DFT results

Formula & Space group & Functional & Cell volume per atom [A^3/atom] \\
\hline
Ag$_{3}$BS$_{3}$ & C2/c & DFT-r2SCAN & 19.5 \\